DFT results

formula, space group, functional, "EPC constant λ (r2SCAN, SOC-corrected where applicable)"
RhMg3La, P2_1/m, linear response in r2SCAN, 0.39